## monoclinic SnReSe₄ (P2/m)
GGA-PBE results
remark: another spin order may be lower
net magnetic moment: 0.93 μB/formula unit

## rock-salt LaTe
GGA-PBEsol results
magnetic moment: 0.00 μB per formula unit

## Ni34Zn12N11 (P4/mmm)
r2SCAN meta-GGA results
net magnetic moment per formula unit: 0.00 μB

## cubic U₃ReO₁₂ (Im3̄m)
LDA+U results
remark: another spin order may be lower
magnetic moment: 1.00 μB per formula unit

## orthorhombic GeH₃Cl (Cmc2₁)
optB86b-vdW results
net magnetic moment: 0.00 μB/formula unit

## hexagonal AcBr₃ (P6₃/m)
r2SCAN+rVV10 results
net magnetic moment per formula unit: 0.00 μB

## TiCo4Pt (F-43m)
SCAN+rVV10 results
remark: doubtful
total magnetic moment: 6.42 μB per formula unit

## tetragonal FePd₂Au (P4/mmm)
r2SCAN meta-GGA results
net magnetic moment: 3.9 μB per formula unit

## Mn2CoIn (F-43m)
LDA (VWN) results
remark: doubtful; another spin order may be lower
total spin moment: 1.98 μB/formula unit

## tetragonal Sr₂MgGe₂O₇ (P4̄2₁m)
r2SCAN meta-GGA results
total spin moment: 0.00 μB/formula unit

## tetragonal Ca₂EuCu₂O₄Cl₂ (I4/mmm)
r2SCAN+U results
magnetic moment: 0.00 μB/formula unit

## orthorhombic HfPt (Pnma)
r2SCAN meta-GGA results
total magnetic moment per formula unit: 0.00 μB

## monoclinic Sr₆Ca₂Mn₅Fe₃O₂₄ (P2)
r2SCAN+U results
magnetic moment: 15.00 μB/formula unit

## monoclinic Mn₂TiS₄ (Cm)
r2SCAN meta-GGA results
remark: other calculations of this phase find no net moment
net magnetic moment: 9.95 μB/formula unit

## tetragonal TmMnGe (P4/nmm)
r2SCAN meta-GGA results
remark: 4f moments left out
total spin moment: 0.00 μB/formula unit

## rhombohedral Cs₂Mn₂O₃(SeO₃)₂ (R3m)
r2SCAN+U results
magnetic moment: 0.00 μB per formula unit

## cubic Rb(ClO₄)He (F4̄3m)
r2SCAN meta-GGA results
magnetic moment per formula unit: 0.00 μB

## NbBe2 (Fd-3m)
r2SCAN+rVV10 results
magnetic moment: 0.00 μB/formula unit

## HgTaS2 (R-3m)
r2SCAN+rVV10 results
net moment: 0.00 μB/formula unit

## tetragonal Ba₂YFe₃O₈ (P4/mmm)
r2SCAN meta-GGA results
magnetic moment: 0.00 μB per formula unit

## GdRh2BeSi (I4mm)
r2SCAN meta-GGA results
net magnetic moment per formula unit: 7.42 μB

## hexagonal Ag₄Cd₂Al₃ (P6₃/mmc)
r2SCAN meta-GGA results
net moment per formula unit: 0.00 μB

## monoclinic Tl₃SbO₃ (Pc)
r2SCAN+rVV10 results
total spin moment: 0.00 μB/formula unit

## hexagonal ThCu₂Zn₃ (P6/mmm)
r2SCAN meta-GGA results
net moment: 0.00 μB/formula unit